First-principles data

compound, symmetry, case, method, remark, result
gallium mononitride, -, complex of sulfur replacing nitrogen and a fluorine interstitial, r²SCAN, the host may rearrange around S_N–F_i(+2); F_i can rearrange into a lower defect, Eb for S_N^{+} + F_i^{+} -> (S_N-F_i)^{2+} (positive means attraction) 0.08 eV
4H-carborundum, No. 186, complex of scandium replacing silicon and vanadium replacing silicon, HSE06, -, Eb for Sc_Si^{0} + V_Si^{+} -> (Sc_Si-V_Si)^{+} (positive means attraction) 0.42 eV; Eb for Sc_Si^{-} + V_Si^{+} -> (Sc_Si-V_Si)^{0} (positive means attraction) 0.84 eV; Eb for Sc_Si^{-} + V_Si^{0} -> (Sc_Si-V_Si)^{-} (positive means attraction) 0.29 eV; Eb for Sc_Si^{-} + V_Si^{-} -> (Sc_Si-V_Si)^{2-} (positive means attraction) -0.46 eV
hafnium zirconate, No. 7, "complex of aluminum replacing hafnium and aluminum replacing hafnium, ordered alloy structure", r²SCAN, -, Eb for Al_Hf^{-} + Al_Hf^{-} -> (Al_Hf-Al_Hf)^{2-} (positive means attraction) 0.15 eV
MgO, Fm-3m, Al on Mg's site next to N on O's site, HSE06, Al_Mg–N_O(+4) may not be converged; N_O(+4) may not be converged, Eb for Fermi level at the valence band maximum (positive means attraction) -0.81 eV
rutile tin(IV) oxide, -, complex of gallium replacing tin and nitrogen replacing oxygen, HSE06, -, Eb for Fermi level at the conduction band minimum (positive means attraction) -0.26 eV; Eb for neutral pair from neutral constituents (positive means attraction) 0.58 eV
α-quartz silicon(IV) oxide, No. 154, complex of hafnium replacing silicon and a copper interstitial, HSE06, the host may rearrange around Hf_Si–Cu_i(-1); the host may rearrange around Cu_i(-1), Eb for Fermi level at the conduction band minimum (positive means attraction) 1.00 eV
gallium monoarsenide, -, complex of nitrogen replacing arsenic and the gallium vacancy, HSE06, v_Ga can rearrange into a lower defect, Eb for Fermi level at the valence band maximum (positive means attraction) 0.17 eV; Eb for Fermi level in the middle of the gap (positive means attraction) 0.48 eV; Eb for Fermi level at the conduction band minimum (positive means attraction) 0.50 eV; Eb for neutral pair from neutral constituents (positive means attraction) 0.17 eV
rutile (titanium(IV) oxide), -, complex of fluorine replacing oxygen and magnesium replacing titanium, HSE06, sensitive to the host's soft mode, Eb for Fermi level in the middle of the gap (positive means attraction) 0.24 eV; Eb for Fermi level at the host's own trapped electron's level (positive means attraction) 0.06 eV; Eb for neutral pair from neutral constituents (positive means attraction) 2.81 eV
sinoite (disilicon dinitride oxide), -, complex of an oxygen-on-nitrogen antisite and the silicon vacancy, r²SCAN, O_N–v_Si(-3) may not be converged; O_N–v_Si can rearrange into a lower defect; v_Si(-4) may not be converged; v_Si can rearrange into a lower defect, Eb for O_N^{+} + Vac_Si^{4-} -> (O_N-Vac_Si)^{3-} (positive means attraction) 5.47 eV
monoclinic gallium sesquioxide, -, complex of lithium replacing gallium and nitrogen replacing oxygen, PBE0, -, Eb for Li_Ga^{+} + N_O^{2+} -> (Li_Ga-N_O)^{3+} (positive means attraction) 4.22 eV; Eb for Li_Ga^{0} + N_O^{2+} -> (Li_Ga-N_O)^{2+} (positive means attraction) 3.42 eV; Eb for Li_Ga^{0} + N_O^{+} -> (Li_Ga-N_O)^{+} (positive means attraction) 2.63 eV; Eb for Li_Ga^{-} + N_O^{+} -> (Li_Ga-N_O)^{0} (positive means attraction) 1.70 eV; Eb for Li_Ga^{2-} + N_O^{0} -> (Li_Ga-N_O)^{2-} (positive means attraction) -0.26 eV; Eb for Li_Ga^{2-} + N_O^{-} -> (Li_Ga-N_O)^{3-} (positive means attraction) -1.57 eV
hexagonal La2O3, P-3m1, Al on La's site next to a vacancy of La, r²SCAN, the host may rearrange around Al_La–v_La(0); Al_La–v_La can rearrange into a lower defect; the host may rearrange around v_La(0), Eb for Al_La^{0} + Vac_La^{0} -> (Al_La-Vac_La)^{0} (positive means attraction) 0.46 eV
zinc-blende GaSb, F-43m, Si on Sb's site next to a vacancy of Sb, HSE06, Si_Sb–v_Sb(-2) can rearrange into a lower defect; the host may rearrange around Si_Sb–v_Sb(-2); Si_Sb–v_Sb can rearrange into a lower defect; v_Sb(-1) can rearrange into a lower defect; v_Sb can rearrange into a lower defect, Eb for Fermi level at the conduction band minimum (positive means attraction) -0.04 eV
β-trisilicon tetranitride, -, complex of a hydrogen interstitial and a hydrogen interstitial, HSE06, -, Eb for Fermi level at the valence band maximum (positive means attraction) -0.84 eV; Eb for Fermi level in the middle of the gap (positive means attraction) 2.15 eV; Eb for Fermi level at the conduction band minimum (positive means attraction) -0.37 eV; Eb for neutral pair from neutral constituents (positive means attraction) 4.29 eV
indium gallium zinc oxide, No. 10, "complex of lithium replacing zinc and the zinc vacancy, ordered alloy structure", r²SCAN, the host may rearrange around Li_Zn–v_Zn(0); the host may rearrange around v_Zn(+1); a lower state of v_Zn(+1) may be missing, Eb for Li_Zn^{-} + Vac_Zn^{+} -> (Li_Zn-Vac_Zn)^{0} (positive means attraction) 0.65 eV
diamond (carbon), -, complex of silicon on a lattice site and a carbon interstitial, HSE06, -, Eb for Fermi level at the valence band maximum (positive means attraction) 1.04 eV; Eb for Fermi level in the middle of the gap (positive means attraction) 1.19 eV; Eb for Fermi level at the conduction band minimum (positive means attraction) 3.01 eV; Eb for neutral pair from neutral constituents (positive means attraction) 1.19 eV
α-aluminum(III) oxide, No. 167, complex of carbon replacing aluminum and the aluminum vacancy, HSE06, the host may rearrange around C_Al–v_Al(-7); C_Al–v_Al(-7) may not be converged; the host may rearrange around C_Al(-3); v_Al can rearrange into a lower defect, Eb for C_Al^{3-} + Vac_Al^{3-} + e⁻ -> (C_Al-Vac_Al)^{7-} (positive means attraction) -1.41 eV
hexagonal boron nitride, -, complex of the boron vacancy and a hydrogen interstitial, PBE0, v_B can rearrange into a lower defect, Eb for Vac_B^{-} + H_i^{+} -> (Vac_B-H_i)^{0} (positive means attraction) 3.52 eV; Eb for Vac_B^{-} + H_i^{0} -> (Vac_B-H_i)^{-} (positive means attraction) 5.43 eV; Eb for Vac_B^{-} + H_i^{-} -> (Vac_B-H_i)^{2-} (positive means attraction) 4.26 eV
CuAu-I ordered InGaAs2, P-4m2, "Be on Ga's site next to Si on In's site, an ordered alloy", HSE06, -, Eb for Fermi level at the valence band maximum (positive means attraction) 0.24 eV; Eb for Fermi level in the middle of the gap (positive means attraction) 0.24 eV; Eb for Fermi level at the conduction band minimum (positive means attraction) 0.24 eV; Eb for neutral pair from neutral constituents (positive means attraction) 0.87 eV
diamond cubic Si, Fd-3m, Ge on Si's site next to interstitial Ni, HSE06, Ge_Si–Ni_i(+1) is lower with its parts further apart, Eb for Ge_Si^{0} + Ni_i^{0} + h⁺ -> (Ge_Si-Ni_i)^{+} (positive means attraction) -0.07 eV
m-hafnium(IV) oxide, -, complex of indium replacing hafnium and magnesium replacing hafnium, PBE0, -, Eb for In_Hf^{-} + Mg_Hf^{0} -> (In_Hf-Mg_Hf)^{-} (positive means attraction) 0.53 eV; Eb for In_Hf^{-} + Mg_Hf^{2-} -> (In_Hf-Mg_Hf)^{3-} (positive means attraction) -0.33 eV
wurtzite beryllium monoxide, No. 186, complex of fluorine replacing oxygen and a hydrogen interstitial, HSE06, -, Eb for F_O^{+} + H_i^{+} -> (F_O-H_i)^{2+} (positive means attraction) -0.71 eV; Eb for F_O^{+} + H_i^{-} -> (F_O-H_i)^{0} (positive means attraction) 1.60 eV; Eb for F_O^{-} + H_i^{-} -> (F_O-H_i)^{2-} (positive means attraction) 0.15 eV
zinc-blende AlAs, F-43m, O on As's site next to interstitial H, HSE06, -, Eb for Fermi level at the valence band maximum (positive means attraction) 0.19 eV; Eb for Fermi level in the middle of the gap (positive means attraction) 1.84 eV; Eb for Fermi level at the conduction band minimum (positive means attraction) 0.52 eV; Eb for neutral pair from neutral constituents (positive means attraction) 2.79 eV
cadmium(II) telluride, -, complex of sodium replacing cadmium and phosphorus replacing tellurium, HSE06, the host may rearrange around Na_Cd–P_Te(+2); the host may rearrange around P_Te(+1), Eb for Fermi level at the valence band maximum (positive means attraction) 0.94 eV
bixbyite In2O3, Ia-3, Hf on In's site next to Zr on In's site, PBE0, -, Eb for Hf_In^{+} + Zr_In^{+} -> (Hf_In-Zr_In)^{2+} (positive means attraction) -0.28 eV
monoclinic ZrO2, P21/c, Nb on Zr's site next to a vacancy of O, r²SCAN, -, Eb for Nb_Zr^{+} + Vac_O^{2+} -> (Nb_Zr-Vac_O)^{3+} (positive means attraction) -0.25 eV; Eb for Nb_Zr^{+} + Vac_O^{+} -> (Nb_Zr-Vac_O)^{2+} (positive means attraction) 0.20 eV; Eb for Nb_Zr^{0} + Vac_O^{+} -> (Nb_Zr-Vac_O)^{+} (positive means attraction) 0.54 eV; Eb for Nb_Zr^{0} + Vac_O^{0} -> (Nb_Zr-Vac_O)^{0} (positive means attraction) 0.61 eV; Eb for Nb_Zr^{-} + Vac_O^{0} -> (Nb_Zr-Vac_O)^{-} (positive means attraction) 0.50 eV; Eb for Nb_Zr^{-} + Vac_O^{-} -> (Nb_Zr-Vac_O)^{2-} (positive means attraction) 0.36 eV
germanium, -, complex of nitrogen on a lattice site and phosphorus on a lattice site, HSE06, -, Eb for Fermi level at the valence band maximum (positive means attraction) 0.44 eV; Eb for Fermi level in the middle of the gap (positive means attraction) 1.12 eV; Eb for Fermi level at the conduction band minimum (positive means attraction) 1.12 eV; Eb for neutral pair from neutral constituents (positive means attraction) 1.49 eV
rhombohedral lanthanum aluminium oxide, -, complex of hafnium replacing aluminum and nitrogen replacing oxygen, PBE0, -, Eb for Hf_Al^{+} + N_O^{+} -> (Hf_Al-N_O)^{2+} (positive means attraction) 0.02 eV; Eb for Hf_Al^{+} + N_O^{-} -> (Hf_Al-N_O)^{0} (positive means attraction) 0.44 eV
tetragonal tin(II) oxide, -, complex of potassium replacing tin and potassium replacing tin, r²SCAN, -, Eb for K_Sn^{-} + K_Sn^{-} -> (K_Sn-K_Sn)^{2-} (positive means attraction) -0.23 eV
2H-tungsten(IV) selenide, -, complex of niobium replacing tungsten and a hydrogen interstitial, HSE06, -, Eb for Nb_W^{-} + H_i^{+} -> (Nb_W-H_i)^{0} (positive means attraction) 0.67 eV
HfSiO4, I41/amd, Al on Si's site next to N on O's site, PBE0, Al_Si–N_O(+6) has rearranged away from the named sites; Al_Si–N_O(+6) may not be converged; N_O(+5) may not be converged; the host may rearrange around N_O(+5), Eb for Al_Si^{+} + N_O^{5+} -> (Al_Si-N_O)^{6+} (positive means attraction) 4.50 eV